Al2NP (Cm, #8) | PBEsol+D3 | cell volume 235.5 Å³ | number of formula units Z 4
SrTiF6 (Fm-3m) | PET-MAD-S 1.6 (machine-learned potential) | cell volume 629.0 Å³ | number of atoms in the cell 32 | volume per atom 19.66 Å³
hexagonal close-packed Os | DFT-r2SCAN | cell volume (2 atoms) 28.10 Å³
GaLiCo4Ge2 (P4/mmm, #123) | DFT-r2SCAN | cell volume 89.09 Å³ | number of atoms in the cell 8 | volume per atom 11.14 Å³
AlB2-type WB2 | DFT-PBE | cell volume (Z = 1) 26.58 Å³ | volume per atom 8.860 Å³
Al2InAsPSb (C2, #5) | DFT-r2SCAN | cell volume (24 atoms) 617.3 Å³
PCl3 (Pnma, #62) | r2SCAN+rVV10 | cell volume (Z = 4) 436.0 Å³ | volume per atom 27.25 Å³
Cu4Hf3Ge2 (P-62m, #189) | PET-MAD-S 1.6 (machine-learned potential) | cell volume (9 atoms) 138.0 Å³
cubic perovskite ScLaO3 (Pm-3m, #221) | DFT-PBEsol | cell volume (Z = 1) 65.18 Å³
PtSn2S3Se3 (Cm, #8) | rVV10 | cell volume 426.2 Å³ | number of atoms in the cell 18
Cr3Ni5 (Cmmm) | revTPSS (remark: doubtful) | cell volume 173.6 Å³ | number of atoms in the cell 16 | volume per atom 10.85 Å³
PtLi2P (R-3m, #166) | DFT-r2SCAN | cell volume (hexagonal axes, 24 atoms) 350.9 Å³
Sr4TeSe3 (Imma) | DFT-HSE06 | cell volume 1042 Å³ | number of atoms in the cell 32
Ti3HfN4 (Pmmm, #47) | DFT-PBEsol | cell volume (8 atoms) 79.21 Å³
CuAg3Co3 (Cm, #8) | DFT-r2SCAN | cell volume (Z = 2) 195.8 Å³ | volume per atom 13.98 Å³
AlGa2Sc2N5 (I4mm, #107) | MACE-MPA-0 (machine-learned potential) | cell volume 207.0 Å³ | number of atoms in the cell 20